{"compound": "Y2Pt4Ga5", "space_group": "Fmmm, No. 69", "method": "DFT-r2SCAN", "unscreened Drude plasma energy [eV]": 3.45, "minimum principal-axis bare plasma energy ħω_p,min [eV]": 2.96, "lowest-energy plasmon [eV]": 14.63, "solar absorptivity of the opaque material [%]": 43, "light transmittance τv of a 10 nm layer [%]": 28, "width of the photon-energy range with hyperbolic dispersion [eV]": 0.00}
{"compound": "LaRhGa3", "space_group": "Cmcm", "method": "DFT-r2SCAN", "unscreened Drude plasma energy [eV]": 3.48, "minimum principal-axis bare plasma energy ħω_p,min [eV]": 2.90, "lowest-energy plasmon [eV]": 13.70, "plasmonic quality factor −ε1/ε2 at 633 nm": 0.02, "solar absorptivity of the opaque material [%]": 45, "light transmittance τv of a 10 nm layer [%]": 28}